Sr2Ir3PdGe4 in P-4m2, tetragonal | r²SCAN | color coordinate L* 79 | color coordinate a* 4 | yellowness (b*) 8 | CIELAB chroma C* 8
ScPt2Al in Pmmm | r²SCAN | color coordinate L* 79 | color coordinate a* 0.00 | yellowness (b*) 16 | CIELAB chroma C* 16
Ta3Ga2C in P4132, cubic | r²SCAN | color coordinate L* 79 | color coordinate a* 1 | yellowness (b*) 6 | CIELAB chroma C* 6
MnZnGa2 in P4/mmm, tetragonal | r²SCAN | color coordinate L* 83 | color coordinate a* 2 | yellowness (b*) 0.00 | CIELAB chroma C* 2
Sr2CaAg3 in P-3m1, trigonal | r²SCAN | color coordinate L* 75 | color coordinate a* -7 | yellowness (b*) -3 | CIELAB chroma C* 8
Pa7Te in Fm-3m, cubic | r²SCAN | color coordinate L* 87 | color coordinate a* 0.00 | yellowness (b*) 1 | CIELAB chroma C* 1
Ba2C in P4/mmm | r²SCAN | color coordinate L* 66 | color coordinate a* 7 | yellowness (b*) 8 | CIELAB chroma C* 11
Y2AuIn in Amm2, orthorhombic | r²SCAN | color coordinate L* 78 | color coordinate a* -2 | yellowness (b*) 16 | CIELAB chroma C* 16
CaAu2GaAl in P4/nmm, tetragonal | r²SCAN | color coordinate L* 83 | color coordinate a* 1 | yellowness (b*) -1 | CIELAB chroma C* 1
KAg2Sb2 in C2/m | r2SCAN+rVV10 | color coordinate L* 70 | color coordinate a* -2 | yellowness (b*) 2 | CIELAB chroma C* 3
Ni5Zn6 in Immm | r²SCAN | color coordinate L* 80 | color coordinate a* 0.00 | yellowness (b*) 16 | CIELAB chroma C* 16
La6YS8 in Fm-3m | r2SCAN+rVV10 | color coordinate L* 39 | color coordinate a* 2 | yellowness (b*) -2 | CIELAB chroma C* 3
CoRh2 in P4/nmm, tetragonal | r²SCAN | color coordinate L* 90 | color coordinate a* 0.00 | yellowness (b*) 3 | CIELAB chroma C* 3
Ag2CuGeTe4 in I-4, tetragonal | r2SCAN+rVV10 | color coordinate L* 55 | color coordinate a* 6 | yellowness (b*) -8 | CIELAB chroma C* 9
LaPdAl2 in Cmcm, orthorhombic | r²SCAN | color coordinate L* 80 | color coordinate a* 0.00 | yellowness (b*) 5 | CIELAB chroma C* 5
Pt3CuSi5 in C2/c, monoclinic | r²SCAN | color coordinate L* 72 | color coordinate a* 3 | yellowness (b*) 7 | CIELAB chroma C* 8